Within PBE, barium hexafluorotitanate (R-3, #148) is found to have a volume of the conventional unit cell (hexagonal axes, 24 atoms) of 516.3 Å³. Rh3Ir (Pm-3m, #221) was studied in optB88-vdW, where its volume of the conventional unit cell equals 56.73 Å³, its number of formula units Z equals 1 and its volume per atom equals 14.18 Å³. Li2SnTeO6 (R3) was studied in PBEsol, where its volume of the conventional unit cell (hexagonal axes, Z = 3) equals 314.3 Å³ and its volume per atom equals 10.48 Å³. Within PBEsol, MgFeSn2O6 (R3, #146) is found to have a volume of the conventional unit cell (hexagonal axes) of 343.6 Å³, a number of formula units Z of 3 and a volume per atom of 11.45 Å³. Within r2SCAN, Y3WO7 (C222_1, #20) is found to have a volume of the conventional unit cell (44 atoms) of 573.8 Å³. Mg2ZrTiO6 (P2_1/c, #14) was studied in MACE-MPA-0 (machine-learned potential), where its volume of the conventional unit cell (20 atoms) equals 219.8 Å³. Within MACE-MPA-0+D3(BJ) (machine-learned potential), Y2GaAlN4 (Cmmm, #65) is found to have a volume of the conventional unit cell of 200.2 Å³, a number of atoms in the cell of 16 and a volume per atom of 12.52 Å³. Within PET-OMat-S (machine-learned potential), CoW2Ge3Si3 (I4mm) is found to have a volume of the conventional unit cell of 253.3 Å³ and a number of atoms in the cell of 18. chalcopyrite-type zinc silicon phosphide was studied in r2SCAN, where its volume of the conventional unit cell (16 atoms) equals 302.0 Å³. Within r2SCAN, Sn2GeSiO8 (C2/m, #12) is found to have a volume of the conventional unit cell (24 atoms) of 246.0 Å³. Within PBEsol, CrCoGe (Cmcm, #63) is found to have a volume of the conventional unit cell (Z = 4) of 141.8 Å³ and a volume per atom of 11.82 Å³. Within PBEsol, LaRh2B2N (I4/mmm, #139) is found to have a volume of the conventional unit cell (12 atoms) of 148.0 Å³. TaW2Al6 (C222, #21) was studied in r2SCAN+rVV10, where its volume of the conventional unit cell (Z = 2) equals 279.3 Å³ and its volume per atom equals 15.52 Å³. Cu2CdHfSe4 (I-42m, #121) was studied in HSE06, where its volume of the conventional unit cell equals 396.0 Å³, its number of atoms in the cell equals 16 and its volume per atom equals 24.75 Å³. HfSn2NbS8 (C2/m, #12) was studied in PET-OMAD-S (machine-learned potential), where its volume of the conventional unit cell equals 541.7 Å³ and its number of formula units Z equals 2. Within LDA, ordered Cd0.5Zn0.5Se (R3m, #160) is found to have a volume of the conventional unit cell (hexagonal axes) of 290.4 Å³ and a number of atoms in the cell of 12. TaWB2 (C2, #5) was studied in PET-OMat-S (machine-learned potential), where its volume of the conventional unit cell equals 87.13 Å³ and its number of atoms in the cell equals 8. Zr2TiSi3O12 (P2, #3) was studied in rigid-ion Morse (force field), where its volume of the conventional unit cell (Z = 1) equals 281.5 Å³. Ca2CdBr6 (C2/m, #12) was studied in r2SCAN+rVV10, where its volume of the conventional unit cell (18 atoms) equals 558.2 Å³ and its volume per atom equals 31.01 Å³. Within r2SCAN, TaSi3C2Ge2 (P-4m2, #115) is found to have a volume of the conventional unit cell of 116.8 Å³ and a number of atoms in the cell of 8. KFeCl3 (Pnma, #62) was studied in r2SCAN+rVV10, where its volume of the conventional unit cell (20 atoms) equals 457.8 Å³. Within MACE-MPA-0 (machine-learned potential), LiAl2NbO6 (R3) is found to have a volume of the conventional unit cell (hexagonal axes) of 295.9 Å³ and a number of atoms in the cell of 30. Within r2SCAN, Ca2MnTaO6 (P2_1/m, #11) is found to have a volume of the conventional unit cell (Z = 2) of 236.2 Å³. La2Zn3Al5 (P4mm, #99) was studied in PBEsol, where its volume of the conventional unit cell equals 195.4 Å³, its number of atoms in the cell equals 10 and its volume per atom equals 19.54 Å³.